Calculated properties

Zr2Ta2C3 in C2/m, interstitial sulfur (S_i)
functional: r²SCAN
remark: with one C atom pushed out of its site, with the framework broken
E_b of one added S atom: 0.46 eV

La2PdZnAs2O2 in P-4m2, +0.8% uniaxial strain along [100]
functional: r²SCAN
D(E) averaged from about 0.2 eV below to about 0.2 eV above E_F: 0.442 states/eV per atom

PdPt3Sc4O14 in R-3m
functional: r²SCAN
magnetic moment: 0.00 μ_B/atom

Bi2Sb2Te3Se3 in R3m
functional: r2SCAN+rVV10 and r2SCAN
mean optical dielectric constant: 22.66

Cd2Zn2TeSe3 in C2
functional: r2SCAN+rVV10
heat of formation: -0.70 eV per atom

BaSr3F8 in Pm-3m
functional: r²SCAN
centroid of the Ba-projected phonon DOS: 119 cm⁻¹
centroid of the Sr-projected phonon DOS: 143 cm⁻¹
centroid of the F-projected phonon DOS: 241 cm⁻¹

ScMg2Ir2 in Cmmm
functional: r²SCAN
hyperbolic window width: 0.00 eV
⟨ε_2^inter⟩ (800–2500 nm): 25

LaMg11Zn in C2/m
functional: r²SCAN
B_0: 42 GPa